CdYFrS3 in Cmcm by HSE06 -> computed Eg^dir 3.67 eV, computed Eg (with SOC) 3.60 eV, computed spin-orbit-corrected direct band-gap energy 3.60 eV
Mn3O2F4 in C2 by r2SCAN+U -> Mn 3d PDOS at EF (states/eV/Mn atom) 0.27, O 2p PDOS at EF (states/eV/O atom) 0.19, F 2p PDOS at EF (states/eV/F atom) 0.040
Ti2O in Cmcm by r²SCAN -> position of the reflectivity dip 400 nm, reflectance at the dip minimum 50 %
SeO2 in Cmce by HSE06 -> computed E_gap 5.1 eV
C14H16N2O8Zn in P-1, electron carriers by r2SCAN + spin-orbit coupling -> Seebeck coefficient α for a doping density of 1e+18/cm³ at 900 K -706 μV/K, Seebeck coefficient α for a doping density of 1e+19/cm³ at 900 K -508 μV/K, Seebeck coefficient α for a doping density of 1e+20/cm³ at 900 K -309 μV/K, Seebeck coefficient α for a doping density of 1e+21/cm³ at 900 K -105 μV/K
FeTe2O5 in Pna2_1 by r2SCAN+U -> largest spin magnetic moment in an atom-centered sphere 3.48 μB, mean spin-splitting energy over the uppermost 1 eV of the occupied bands 0.007 eV, average spin splitting in the lowest 1 eV of unoccupied states 0.024 eV, min E(other magnetic orders) − min E(altermagnetic orders) 0.8 meV per magnetic atom
AlGa3As3N in Pmm2, at the lattice parameters of Ga3AlP3N by OFR2 -> DOS within ~0.2 eV of EF 0.036 states/eV per atom
Sr4OI6 in P6_3mc by r2SCAN and r2SCAN+rVV10 -> static dielectric constant 9
Ra2CuP2O8 in C2/m by r²SCAN -> splitting between the top valence band and the next same-spin band 0.30 eV
MoTi2Sb in P4/mmm by r²SCAN -> B0 153 GPa
NbNiO4 in I4_1md by r2SCAN+U -> Pugh ratio (K/G) 2.14, longitudinal sound velocity vL 7.29 km/s, transverse elastic wave velocity vt 3.91 km/s, average elastic wave velocity vm 4.37 km/s, characteristic Debye temperature Θ 590 K, amorphous limit of the lattice thermal conductivity 1.7 W/(m·K)
crystalline PdTi on amorphous Al2O3 with 2 O/nm² between them by r2SCAN with HSE06 band edges (remark: a learned potential made the glass; doubtful) -> EF − Ev at the interface 4.33 eV
Co3FeB4 in Pm, -2.25% [010] uniaxial strain by OFR2 -> DOS within ~0.2 eV of EF 0.437 states/eV per atom, spin polarisation in the vicinity of the Fermi level -40.56 %, largest atomic spin magnetic moment 1.123 μB
TaCu3S2Te2 in Cmm2 by r²SCAN -> Debye temperature from elastic constants 232.7 K
Al2NP in P3m1, biaxially strained by -0.8% in the (11-20) plane by r²SCAN (remark: without LO-TO splitting) -> highest Γ-point phonon frequency 678 cm^-1
tetragonal Ba2YCu3O6 in P4/mmm, at 300 K by r²SCAN -> upper cut-off frequency enclosing 50% of the integrated spectral thermal conductivity κ(ω) for 100 nm grains 97 cm^-1, upper cut-off frequency enclosing 90% of the integrated spectral thermal conductivity κ(ω) for 100 nm grains 306 cm^-1
ZnRh2Y6 in Immm by r²SCAN -> total magnetic moment per atom 0.0 μB per atom
ZnAgSrSi2 in I-4m2 by r²SCAN -> ε2 at 0.5 eV excluding the intraband (Drude) term 7.4, ε2 at 0.75 eV excluding the intraband (Drude) term 9.4, ε2 at 1 eV excluding the intraband (Drude) term 7.8, ε2 at 1.25 eV excluding the intraband (Drude) term 6.6, ε2 at 1.5 eV excluding the intraband (Drude) term 16, ε2 at 2 eV excluding the intraband (Drude) term 15
film of ZnSe (110) on Cu2ZnGeSe4 (101), fit 3 by r2SCAN+rVV10 -> W_sep 0.477 J/m², closest atomic contact across the interface 2.41 Å, dipole potential step across the interface -0.501 eV
MgHgSe2 in Cm, holes by r2SCAN + spin-orbit coupling (remark: The undoped crystal's own electrons and holes change the coefficient by 10 μV/K or more up to 10¹⁸ per cm³ at 900 K, and the second set's often at heavier doping and lower temperature too. Those values hang on the gap, and on giving electrons and holes the same relaxation time. r2SCAN usually makes a gap too narrow. HSE06 gives these bands a gap of 1.43 eV) -> Seebeck coefficient α for a doping density of 1e+18/cm³ at 600 K 623 μV/K, Seebeck coefficient α for a doping density of 1e+19/cm³ at 600 K 426 μV/K, Seebeck coefficient α for a doping density of 1e+20/cm³ at 600 K 243 μV/K, Seebeck coefficient α for a doping density of 1e+21/cm³ at 600 K 103 μV/K
GaCa2GeP in P2_1/m by HSE06 + spin-orbit coupling -> intrinsic Seebeck coefficient along the least conductive principal axis at 600 K 63 μV/K, intrinsic Seebeck coefficient along the least conductive principal axis at 900 K 63 μV/K
Pd5Mg4Na in P4/mmm by r²SCAN -> absorption cross section per unit volume of a small sphere in water from 400 to 700 nm 28 μm²/μm³, absorption cross section per unit volume of a small sphere in water from 700 to 1350 nm 4.4 μm²/μm³
TiMgB4 in P6/mmm by r²SCAN -> resistivity × MFP, worst axis 20.9 ×10⁻¹⁶ Ω m²
NiPd3Se6 in R3 by HSE06 -> maximum magnitude of the atomic-sphere moment μ(Ni) 1.20 μB
Y2IrO6 in P21/c, at 600 K by r²SCAN -> cubic-to-harmonic force ratio in percent at classical thermal displacements 22, percentage contribution of four-phonon processes to the scattering of heat-carrying phonons 11, percent of lattice heat conduction due to interband phonon tunneling 24
AuCs4ICl2 in I4/mmm by r2SCAN+rVV10 -> formation energy relative to the convex hull 90 meV atom⁻¹, crystal binding energy relative to isolated atoms 2.99 eV/atom, D_calc 4.11 g/cm³, formation energy E_f calculated with spin–orbit coupling (SOC) -1.592 eV/atom
NaCsSe in P-6m2 by vdW-DF3-opt1 -> B0 19 GPa
K2MnF5 in C2/c by r2SCAN + spin-orbit coupling -> magnetocrystalline anisotropy constant 0.75 MJ/m³, magnetic anisotropy energy (MAE) 0.61 meV per magnetic atom
TaLi3O4 in Pmn2_1 by r²SCAN -> formation energy relative to the convex hull 42 meV atom⁻¹, crystal binding energy relative to isolated atoms 5.67 eV/atom, D_calc 4.94 g/cm³, formation energy E_f calculated with spin–orbit coupling (SOC) -2.667 eV/atom
Sn2In3Mg4 in P-1 by r²SCAN -> Fermi-level DOS including spin-orbit effects 0.39 per eV per atom
InAg5 in P-62m by HSE06 -> E_form -0.1 eV/atom
YLiI4 in C2/m by r2SCAN+rVV10 -> conduction-band effective mass 1.00 m₀